DFT results

crystal	space group	theory	remark	result
Sn2ZrGeO8	Cmm2	PBE	-	cell volume V (24 atoms) 289.0 Å³
Ca4H6BrCl	C2/m	HSE06	-	cell volume V 352.1 Å³; number of atoms in the cell 24
Al3N2P	Imm2	MACE-MPA-0 (machine-learned potential)	-	unit cell volume (12 atoms) 158.7 Å³
intermetallic LaPd4Al3	C2/m	PBEsol	doubtful: it relaxed to a cell whose proportions differ from the given one's by over 8%	unit-cell volume (16 atoms) 276.9 Å³